First-principles data

According to HSE06, Tl$_3$BiS$_4$ (I4/mmm) has a computed energy gap of 0.00 eV.
According to r2SCAN+rVV10, FeVSe$_2$ (P$\bar{4}$m2) (T/K = 600) (remark: metallic, and in good metals electrons carry most of the heat; the lattice part leaves out scattering by electrons, so may be too high) has a lattice contribution to the thermal conductivity parallel to a of 6.4 W/m·K, a lattice thermal conductivity along [010] of 6.4 W/m·K and a c-axis phonon thermal conductivity k$_{ph}$ of 0.92 W/m·K.
At the r2SCAN+rVV10 level, AgIn$_4$SbSe$_8$ (R3m) shows an imaginary dielectric function ε$_2$ (interband only) at 0.5 eV of 0.23, an imaginary dielectric function ε$_2$ (interband only) at 0.75 eV of 0.89, an imaginary dielectric function ε$_2$ (interband only) at 1 eV of 0.80, an imaginary dielectric function ε$_2$ (interband only) at 1.25 eV of 0.94, an imaginary dielectric function ε$_2$ (interband only) at 1.5 eV of 1.8 and an imaginary dielectric function ε$_2$ (interband only) at 2 eV of 4.4.
At the r²SCAN level, Cs$_2$HgF$_4$ (I4/mmm) shows an electron polaron coupling constant α of 5.31, a polaron binding energy for electrons of 156 meV, an electron effective mass including polaronic renormalisation of 2.9 m_0, a dimensionless Fröhlich hole–phonon coupling constant of 7.10 and a mean longitudinal optical phonon energy of 27 meV.